Q: What does r²SCAN give for Al5Ga3P4As4 (Cm)?
A: The volume of the unit cell is 708.6 Å³, the number of formula units Z is 2 and the volume per atom is 22.14 Å³.

Task: estimate the r²SCAN result for ordered Ba1.5Sr0.5MgSi2O7 (Cm).
Answer: volume of the unit cell (48 atoms) 713.5 Å³

Q: What does r²SCAN give for BaGeF6 (R-3m)?
A: The volume of the unit cell (hexagonal axes) is 332.6 Å³ and the number of formula units Z is 3.

Task: estimate the PBEsol result for MoTl6 (Fm-3m).
Answer: volume of the unit cell (Z = 4) 726.2 Å³

Task: estimate the PET-OMAD-S (machine-learned potential) result for Ta2AsP (Pmc21).
Answer: volume of the unit cell 132.4 Å³ and number of formula units Z 2

Task: estimate the r²SCAN result for Fe3OsN4 (I-42m).
Answer: volume of the unit cell (Z = 2) 183.4 Å³

Task: estimate the PBE result for Mo4NiP (P4/mcc).
Answer: volume of the unit cell (Z = 2) 169.3 Å³ and volume per atom 14.11 Å³

Task: estimate the r²SCAN result for Y2Pt4Ge3Si (P-4m2).
Answer: volume of the unit cell 181.1 Å³ and number of formula units Z 1

Task: estimate the r²SCAN+U result for BeMnSiO4 (I-4).
Answer: volume of the unit cell 152.7 Å³ and number of atoms in the cell 14

Task: estimate the r²SCAN result for cubic lutetium digermanate.
Answer: volume of the unit cell (88 atoms) 952.2 Å³

Q: What does AM05 give for A15 V3Ge (Pm-3n)?
A: The volume of the unit cell is 103.9 Å³ and the number of atoms in the cell is 8.

Task: estimate the r²SCAN result for YFeAl2 (Cmcm).
Answer: volume of the unit cell (16 atoms) 295.0 Å³